DFT results

1. ScAgAuIn (F-43m): r2SCAN meta-GGA spectral position of the reflectivity minimum 410 nm, R_min at the reflectivity dip 42 %